Simulation summary

Q: What does DFT-r2SCAN give for monoclinic Ni8SbAs2 (C2/m, monoclinic)?
A: The density is 9.19 g/cm³.

Task: estimate the DFT-r2SCAN result for hexagonal La3IrPd2Sn3 (P-62m, hexagonal).
Answer: elastic constant (C11) 146 GPa, elastic constant (C12) 55.8 GPa, elastic constant (C13) 74.9 GPa, elastic constant (C33) 162 GPa and elastic constant (C44) 47.6 GPa

Task: estimate the DFT-r2SCAN result for orthorhombic Ga2SSe2 (Imm2, orthorhombic) ((001)-plane biaxial strain: +1%).
Answer: energy relative to the unstrained cell 1.054 meV/atom and mean in-plane stress, positive in tension 0.755 GPa

Task: estimate the DFT-r2SCAN result for orthorhombic Sr5LaIn6 (Cmmm, orthorhombic).
Answer: mean Bader charge (Sr) 1.28 e, mean Bader charge (La) 1.24 e and mean Bader charge (In) -1.27 e

Task: estimate the DFT-r2SCAN result for orthorhombic MgCoNi (Imma, orthorhombic).
Answer: elastic constant (C44) 76.3 GPa, elastic constant (C55) 64.9 GPa and elastic constant (C66) 42.7 GPa

Task: estimate the r2SCAN+rVV10 result for the cubic ammonium hexachloroplatinate(110) surface (Fm-3m, cubic) (remark: perhaps lowered by a distortion).
Answer: surface energy 0.2 J/m2

Q: What does r2SCAN+rVV10 give for monoclinic GeSb2Se6 (P2, monoclinic) (nonmagnetic calculation)?
A: The formation energy is -0.2 eV/atom.

Q: What does r2SCAN+rVV10 with HSE06 band edges give for a Se vacancy defect in monoclinic AgMgGaSe3 (Cm, monoclinic) (Wyckoff site 2a, (x, y, z) = (0.5, 0, 0.72), atomic chemical potentials minimizing the defect formation energy)?
A: The formation energy with Fermi level at valence band top (charge +2) is 1.69 eV, the formation energy with Fermi level at valence band top (charge 0) is 1.60 eV, the formation energy with Fermi level at valence band top (charge -1) is 3.06 eV and the formation energy with Fermi level at valence band top (charge -2) is 4.87 eV.

Q: What does HSEsol give for triclinic Ag15InAl16Se24S8 (P1, triclinic)?
A: The magnetic moment is 0.0 μB/atom.

Task: estimate the DFT-r2SCAN result for dehydrated dioptase (copper metasilicate) (at 300 kelvin).
Answer: median free path (heat carriers) 83 nm, median speed (heat carriers) 3.4 km/s and median lifetime (heat carriers) 22 ps

Task: estimate the r2SCAN with HSE06's shift result for amorphous Ge23Sb20S38Te19 (remark: a learned potential made the glass; this method failed a lab check: Tauc gap, between like materials).
Answer: computed Tauc gap 1.007 eV

Q: What does DFT-r2SCAN give for orthorhombic Pr6N3S4Cl (Pnma, orthorhombic)?
A: The nearest neighbours (Pr–N) is 2.21 Å, the nearest neighbours (Pr–S) is 2.76 Å and the nearest neighbours (Pr–Cl) is 3.03 Å.